Calculated properties

BiCuPdS3 [P212121, no. 19]
functional: hybrid DFT (HSE06)
calculated min. direct gap: 1.30 eV
calculated SOC-corrected band gap: 1.09 eV

Tl3ScF6 [Fm-3m]
functional: GW (G0W0@r2SCAN)
calculated min. direct gap: 5.85 eV
spectral weight of the quasiparticle peak at the VBM: 0.80
quasiparticle residue at the bottom of the conduction band: 0.85
calculated SOC-corrected band gap: 5.17 eV
calculated direct band gap with SOC: 5.55 eV

Sr7Ru2O12 [R32]
functional: hybrid DFT (HSE06)
calculated min. direct gap: 2.94 eV

SrCa2MoO6 [P21/c, no. 14]
functional: DFT (r2SCAN)
calculated min. direct gap: 2.98 eV

CuPdP2O7 [C2]
functional: hybrid DFT (HSE06)
calculated min. direct gap: 3.24 eV

BaSrGa2Se5 [Pca21, no. 29]
functional: DFT (r2SCAN)
calculated min. direct gap: 2.26 eV

Mg2ZnS3 [Cmc21, no. 36]
functional: hybrid DFT (HSE06)
calculated min. direct gap: 4.23 eV

C8H22I4N2Pb [P21/c, no. 14]
functional: r2SCAN+rVV10
calculated min. direct gap: 2.52 eV
calculated SOC-corrected band gap: 1.77 eV

K3Ag3ZnF8 [R-3m, no. 166]
functional: hybrid DFT (HSE06)
calculated min. direct gap: 3.99 eV
calculated SOC-corrected band gap: 3.87 eV

C20H24CuN18O8 [P-1, no. 2]
functional: r2SCAN+rVV10
calculated min. direct gap: 1.59 eV

KZnPuSe3 [Cmcm, no. 63]
functional: hybrid DFT (HSE06)
calculated min. direct gap: 2.23 eV

Sr3Pm2UP6 [C2/m]
functional: hybrid DFT (HSE06)
remark: 4f levels left out
calculated min. direct gap: 1.27 eV
calculated SOC-corrected band gap: 1.13 eV
calculated direct band gap with SOC: 1.15 eV

PbS [P4/ncc]
functional: r2SCANh
calculated min. direct gap: 2.02 eV
ρ: 7.23 g/cm^3
ΔE vs. competing phases: 28 meV atom⁻¹
observed: PbS (galena, Fm-3m): density 7.596 g/cm³ (calculated from lattice constants, X-ray cell); PbS (rocksalt, Fm-3m): smallest direct gap 0.41 eV (300 K, direct)

Ag3AuCl8 [C2/m, no. 12]
functional: hybrid DFT (HSE06)
calculated min. direct gap: 0.99 eV

Ba2CaSnTe4 [P2/m, no. 10]
functional: r2SCAN+rVV10
calculated min. direct gap: 2.07 eV
calculated SOC-corrected band gap: 1.63 eV

MnICl [P21/m, no. 11]
functional: r2SCAN+U+rVV10
calculated min. direct gap: 3.09 eV
calculated SOC-corrected band gap: 2.99 eV